Cs2Li2ThTe4 (C2/m), at 300 K
functional: r2SCAN+rVV10
frequency below which heat is carried (50%): 31 cm-1
frequency below which heat is carried (90%): 73 cm-1

orthorhombic calcium copper oxide CaCu₂O₄ (No. 53), calculated at 600 K
functional: r2SCAN
frequency below which heat is carried (50%): 79 cm-1
frequency below which heat is carried (90%): 240 cm-1

Ce3FeInS7 (P63), at 300 K
functional: r2SCAN
frequency below which heat is carried (50%): 31 cm-1
frequency below which heat is carried (90%): 83 cm-1

monoclinic titanium fluoride TiF₄ (No. 15), calculated at 300 K
functional: r2SCAN+rVV10
frequency below which heat is carried (50%): 54 cm-1
frequency below which heat is carried (90%): 348 cm-1